Calculated properties

According to r²SCAN + spin-orbit coupling, electrons in Ca5Si2N6 (space group C2/m) has a largest ratio of power factor to scattering time at 300 K of 8.8 ×10¹⁰ W/(m K² s), a largest ratio of power factor to scattering time at 600 K of 21 ×10¹⁰ W/(m K² s) and a largest ratio of power factor to scattering time at 900 K of 33 ×10¹⁰ W/(m K² s).
According to r²SCAN+rVV10, a neutral vacant Ag site in YAgTe2 (space group #166) (Ag-rich) has a defect formation enthalpy ΔHf of 0.1 eV.